Simulation summary

r²SCAN+rVV10 run on Rb2TaBr4Cl2 [C2/m] finished: computed direct band gap = 0.65 eV, computed band-gap energy (incl. SOC) = 0.60 eV
HSE06 run on KTiOF3 [R3] finished: computed direct band gap = 7.07 eV, crystal density = 2.12 g/cc
HSE06 run on monoclinic BiBa3As [P21/c] finished: computed direct band gap = 1.01 eV, computed band-gap energy (incl. SOC) = 0.84 eV, computed lowest direct energy gap with spin–orbit effects = 0.93 eV
r²SCAN run on monoclinic ordered K0.5NaLi0.5RhO3 [C2/m] finished: computed direct band gap = 0.11 eV